According to r2SCAN+rVV10, CsH6Li2N3 [Cmcm, #63] has an absolute value of eQV_zz/h at the lithium nucleus of 0.206 MHz and a highest Li NQR frequency of 0.106 MHz.
According to r2SCAN+rVV10, BiCl6In [C2, #5] has an absolute value of eQV_zz/h at the indium nucleus of 16.3 MHz and a highest In NQR frequency of 2.64 MHz.